Computed values

| crystal | symmetry | functional | remark | total spin moment per formula unit [μB] |
|---|---|---|---|---|
| LaNiSi | P-6m2 | r2SCAN meta-GGA | - | 0.00 |
| LiGaPo2 | Pna21 | r2SCAN+rVV10 | - | 0.00 |
| V4GaS8 | F-43m | r2SCAN meta-GGA | - | 5.00 |
| lanthanum sulfide La3S4 | I-43d | r2SCAN meta-GGA | - | 0.00 |
| calcium lead fluoride CaPbF4 | I41/amd | r2SCAN+rVV10 | - | 0.00 |
| intermetallic Fe2Ir3 | R-3m | DFT (PBEsol) | other calculations of this phase find no net moment | 4.72 |
| LuCo2Si2 | I4/mmm | r2SCAN meta-GGA | - | 0.00 |
| Pb5Cu10Hg3Zn2S20 | C2 | r2SCAN meta-GGA | - | 0.00 |
| Mo4AlB3 | I4/mcm | DFT (PBE) | - | 0.00 |
| CaRuSb2Te6 | P-1 | r2SCAN meta-GGA | - | 0.00 |
| Ba3CoN2F | P4/mmm | r2SCAN meta-GGA | - | 0.00 |
| Cs2SrBr4 | Cmce | r2SCAN meta-GGA | - | 0.00 |
| ZnGa2GeN4 | Pmc21 | r2SCAN meta-GGA | - | 0.00 |
| intermetallic BaPd4Sn2 | I4/mcm | r2SCAN meta-GGA | - | 0.00 |
| cubic double perovskite Sr2CdWO6 | - | r2SCAN meta-GGA | - | 0.00 |
| aluminum molybdenum nitride AlMo4N5 | P63/mmc | r2SCAN meta-GGA | - | 0.00 |
| manganese nickel silicide Mn2Ni3Si3 | P21/m | r2SCAN meta-GGA | - | 6.11 |
| cesium strontium vanadium chloride Cs2SrVCl6 | Fm-3m | r2SCAN+U+rVV10 | - | 0.00 |
| barium lanthanum titanium oxide BaLaTi2O5 | P4/mmm | r2SCAN meta-GGA | the magnetic order is undecided | 0.56 |
| intermetallic MnPtPdNi5 | P4/mmm | DFT (PBEsol) | another spin order may be lower | 5.95 |
| Mg13ZnGe14Sb27P | P1 | HSEsol | - | 0.00 |
| intermetallic HfZrAl2 | R3m | r2SCAN meta-GGA | - | 0.00 |
| mullite-type Al5O6(BO3) | - | r2SCAN+rVV10 | - | 0.00 |
| Ca2ScTaO6 | P21/c | r2SCAN meta-GGA | - | 0.00 |
| intermetallic Cr7Cd2Sn6 | P2/m | DFT (PBE) | another spin order may be lower | 2.7 |
| BaLaMnRuO6 | I-4 | r2SCAN meta-GGA | another spin order may be lower | 6.1 |
| HfSe5 | Cmcm | vdW-DF3-opt2 | - | 0.00 |
| lead zinc fluoride Pb2ZnF6 | C2/c | HSE06 hybrid DFT | - | 0.00 |
| MgGa2Ge2 | P-3m1 | r2SCAN+rVV10 | - | 0.00 |
| sodium nickel oxide | P21/c | HSE06 hybrid DFT | other calculations of this phase find no net moment | 1.0 |
| MgMn2SSe2 | Imm2 | SCAN+rVV10 | not the ground state | 10.00 |
| intermetallic Ag3InBi2 | Cmcm | r2SCAN+rVV10 | - | 0.00 |